In on Ga's site next to interstitial H in zinc-blende GaAs (F-43m) was studied in r2SCAN meta-GGA, where its metastable (+/0) thermodynamic transition level above the valence band edge equals 1.05 eV and its metastable acceptor ionization energy (0/-) equals 0.28 eV.